Simulation summary

At the r2SCAN meta-GGA level, Sr2Ni2In [C2/c] shows an average QTAIM atomic volume of Sr of 20.3 Å^3, an average QTAIM atomic volume of Ni of 23.2 Å^3 and an average QTAIM atomic volume of In of 31.1 Å^3.
At the r2SCAN meta-GGA level, Mg4NiBi2 [I4/mcm] shows an average QTAIM atomic volume of Mg of 7.3 Å^3, an average QTAIM atomic volume of Ni of 31.5 Å^3 and an average QTAIM atomic volume of Bi of 47.4 Å^3.
At the r2SCAN meta-GGA level, RhPt12Ga3 [P4/mmm] shows an average QTAIM atomic volume of Rh of 13.4 Å^3, an average QTAIM atomic volume of Pt of 16.3 Å^3 and an average QTAIM atomic volume of Ga of 10.2 Å^3.
At the r2SCAN meta-GGA level, KVO2(HPO4) [Pbca] shows an average QTAIM atomic volume of K of 19.9 Å^3, an average QTAIM atomic volume of V of 6.9 Å^3, an average QTAIM atomic volume of H of 1.3 Å^3, an average QTAIM atomic volume of P of 2.8 Å^3 and an average QTAIM atomic volume of O of 16.5 Å^3.
According to r2SCAN meta-GGA, Ni5Ir [Amm2] has an average QTAIM atomic volume of Ni of 10.5 Å^3 and an average QTAIM atomic volume of Ir of 15.5 Å^3.
According to r2SCAN meta-GGA, U3Si2C2 [I4/mmm] has an average QTAIM atomic volume of U of 19.2 Å^3, an average QTAIM atomic volume of Si of 17.2 Å^3 and an average QTAIM atomic volume of C of 13.5 Å^3.
At the r2SCAN+rVV10 level, C4H14Li2O12P4 [C2/c] shows an average QTAIM atomic volume of Li of 2.8 Å^3, an average QTAIM atomic volume of H of 4.2 Å^3, an average QTAIM atomic volume of C of 10.4 Å^3, an average QTAIM atomic volume of P of 3.5 Å^3 and an average QTAIM atomic volume of O of 17.7 Å^3.
At the r2SCAN meta-GGA level, LaCo2B2N [I4/mmm] shows an average QTAIM atomic volume of La of 17.6 Å^3, an average QTAIM atomic volume of Co of 11.8 Å^3, an average QTAIM atomic volume of B of 6.6 Å^3 and an average QTAIM atomic volume of N of 11.8 Å^3.
At the r2SCAN meta-GGA level, Sr6In2N [Fm-3m] shows an average QTAIM atomic volume of Sr of 24.6 Å^3, an average QTAIM atomic volume of In of 66.7 Å^3 and an average QTAIM atomic volume of N of 20.2 Å^3.
At the r2SCAN meta-GGA level, ZrTi3Sb2 [Pmc21] shows an average QTAIM atomic volume of Zr of 17.4 Å^3, an average QTAIM atomic volume of Ti of 14.0 Å^3 and an average QTAIM atomic volume of Sb of 28.7 Å^3.
According to r2SCAN+rVV10, Ba8Pt3P [R-3m] has an average QTAIM atomic volume of Ba of 46.8 Å^3, an average QTAIM atomic volume of Pt of 44.4 Å^3 and an average QTAIM atomic volume of P of 42.2 Å^3.
According to r2SCAN+rVV10, C14H10N6O4Zn [Cc] has an average QTAIM atomic volume of Zn of 9.1 Å^3, an average QTAIM atomic volume of C of 10.4 Å^3, an average QTAIM atomic volume of O of 15.8 Å^3, an average QTAIM atomic volume of N of 12.6 Å^3 and an average QTAIM atomic volume of H of 5.6 Å^3.
At the r2SCAN+U level, Ca3CoScO6 [R-3c] shows an average QTAIM atomic volume of Ca of 11.3 Å^3, an average QTAIM atomic volume of Co of 7.1 Å^3, an average QTAIM atomic volume of Sc of 8.7 Å^3 and an average QTAIM atomic volume of O of 12.9 Å^3.
According to r2SCAN+rVV10, BaVP [P4/nmm] has an average QTAIM atomic volume of Ba of 40.3 Å^3, an average QTAIM atomic volume of V of 12.1 Å^3 and an average QTAIM atomic volume of P of 27.7 Å^3.
According to r2SCAN meta-GGA, MnPd2Au5 [Pbam] has an average QTAIM atomic volume of Mn of 10.9 Å^3, an average QTAIM atomic volume of Pd of 15.8 Å^3 and an average QTAIM atomic volume of Au of 18.0 Å^3.
According to r2SCAN meta-GGA, CaNbRu [P4/nmm] has an average QTAIM atomic volume of Ca of 16.4 Å^3, an average QTAIM atomic volume of Nb of 17.4 Å^3 and an average QTAIM atomic volume of Ru of 35.6 Å^3.
According to r2SCAN+rVV10, Ca2LaYSe4 [P2/m] has an average QTAIM atomic volume of Ca of 13.8 Å^3, an average QTAIM atomic volume of La of 22.8 Å^3, an average QTAIM atomic volume of Y of 16.7 Å^3 and an average QTAIM atomic volume of Se of 34.6 Å^3.
At the r2SCAN meta-GGA level, Sc4Ni2Pd [R-3m] shows an average QTAIM atomic volume of Sc of 12.4 Å^3, an average QTAIM atomic volume of Ni of 26.5 Å^3 and an average QTAIM atomic volume of Pd of 23.9 Å^3.
At the r2SCAN+rVV10 level, CdSb2 [P43212] shows an average QTAIM atomic volume of Cd of 27.9 Å^3 and an average QTAIM atomic volume of Sb of 39.0 Å^3.
At the r2SCAN meta-GGA level, Ti2RhPtGa2 [P-6m2] shows an average QTAIM atomic volume of Ti of 10.3 Å^3, an average QTAIM atomic volume of Rh of 19.8 Å^3, an average QTAIM atomic volume of Pt of 22.3 Å^3 and an average QTAIM atomic volume of Ga of 13.5 Å^3.
According to r2SCAN+rVV10, NaPaBrCl4 [C2/m] has an average QTAIM atomic volume of Na of 9.9 Å^3, an average QTAIM atomic volume of Pa of 20.4 Å^3, an average QTAIM atomic volume of Br of 38.3 Å^3 and an average QTAIM atomic volume of Cl of 36.5 Å^3.
At the r2SCAN meta-GGA level, ErIr3B2 [P6/mmm] shows an average QTAIM atomic volume of Er of 14.0 Å^3, an average QTAIM atomic volume of Ir of 17.2 Å^3 and an average QTAIM atomic volume of B of 6.9 Å^3.
According to r2SCAN meta-GGA, La2CuIn3 [Pmm2] has an average QTAIM atomic volume of La of 24.9 Å^3, an average QTAIM atomic volume of Cu of 21.9 Å^3 and an average QTAIM atomic volume of In of 29.6 Å^3.
According to r2SCAN meta-GGA, Sr3Pd8Pt [R-3m] has an average QTAIM atomic volume of Sr of 17.5 Å^3, an average QTAIM atomic volume of Pd of 19.5 Å^3 and an average QTAIM atomic volume of Pt of 22.9 Å^3.